Simulation summary

At the HSEsol level, Al2AsGa2P3 in Cmm2 shows a unit cell volume of 329.7 Å³ and a number of formula units Z of 2.
At the r2SCAN level, calcium molybdenum oxide (CaMo2O5) in Pmmn shows a unit cell volume of 208.4 Å³ and a number of formula units Z of 2.